trigonal In₂Ga₃Al₃N₈ (P3m1, no. 156) | HSE06 | calculated VBM–CBM gap: 2.23 eV
ThSbSe (P4/nmm) | HSE06 | calculated VBM–CBM gap: 0.00 eV
monoclinic CaSnAs₂O₈ (C2/m, no. 12) | r2SCAN | calculated VBM–CBM gap: 3.18 eV
monoclinic MnUSe₄ (P2/m, no. 10) | HSE06 | calculated VBM–CBM gap: 0.00 eV
Ca2SSe (P4/mmm) | LDA | calculated VBM–CBM gap: 1.82 eV
monoclinic Ca₂CrRuO₆ (P2₁/c, no. 14) | HSE06 | calculated VBM–CBM gap: 1.92 eV
TlY(CO3)2 (C2/c) | HSE06 | calculated VBM–CBM gap: 5.71 eV
orthorhombic FeF₄ (P2₁2₁2₁, no. 19) | HSE06 | calculated VBM–CBM gap: 3.15 eV